Simulation summary

Formula, Space group, Functional, Result
Ru₄Co₃Ni, P4/mmm, MACE-MPA-0 (machine-learned potential), cell volume V (8 atoms) 100.4 Å³
Cs₂CuNbSe₄, Fddd, DFT-PBE, cell volume V 2282 Å³; number of atoms in the cell 64
FeIn₂Si, P2₁/m, DFT-r2SCAN, cell volume V 889.0 Å³; number of atoms in the cell 48
InGa₃PSb₃, Amm2, DFT-PBEsol, cell volume V 445.3 Å³; number of formula units Z 2